DFT results

When tetragonal Al₂Mo (space group I4/mmm, No. 139) is calculated with r²SCAN (remark: doubtful: the cell is unstable against strain in DFT), the elastic modulus C11 is 108.6 GPa, the elastic modulus C12 is 229.2 GPa, the elastic modulus C13 is 114.0 GPa, the elastic modulus C33 is 230.1 GPa and the elastic modulus C44 is 87.51 GPa.
We ran r2SCAN+U on monoclinic MnCoLaSr₂O₇ (space group Cm, No. 8) and found that its Sr 4d partial density of states at the Fermi level per eV per Sr atom is 0.005, its La 5d partial density of states at the Fermi level per eV per La atom is 0.009, its La 4f partial density of states at the Fermi level per eV per La atom is 0.003, its Co 3d partial density of states at the Fermi level per eV per Co atom is 0.24, its Mn 3d partial density of states at the Fermi level per eV per Mn atom is 0.37 and its O 2p partial density of states at the Fermi level per eV per O atom is 0.086.
We ran r2SCAN shifted to the HSE06 gap on gamma-manganese monosulfide and found that its n(E ⊥ c) at 589 nm is 2.36 and its refractive index n_c at 589 nm is 2.37. Experimentally, it has a refractive index of 2.45 (wurtzite, at 589 nm, average over directions).
When Cs2MoO2F4 (space group Cmc21) is calculated with r²SCAN, the calculated minimum direct band gap is 4.03 eV.